DFT-r2SCAN predicts that Zn4AsS2Br in I-4 has a heat of formation of -0.74 eV atom⁻¹.
DFT-r2SCAN gives Mg10Ag12CdPb in C2/m a heat of formation of -0.17 eV atom⁻¹.
DFT-r2SCAN gives Hf6PtAs2 in P-62m a heat of formation of -0.85 eV atom⁻¹.
DFT-r2SCAN predicts that Bi2CuVO7 in P-1 has a heat of formation of -1.55 eV atom⁻¹.
DFT-r2SCAN gives Ba2Pt4InSn in P-3m1 a heat of formation of -0.79 eV atom⁻¹.
r2SCAN+rVV10 predicts that RbSnSe2S in P-1 has a heat of formation of -0.81 eV atom⁻¹.
DFT (LDA) gives BaRuP in P4/nmm (remark: doubtful: it includes the strain energy of another functional's geometry) a heat of formation of -0.88 eV atom⁻¹.
SCAN predicts that RuSe4 in C2/m (remark: doubtful: it includes the strain energy of another functional's geometry) has a heat of formation of -0.16 eV atom⁻¹.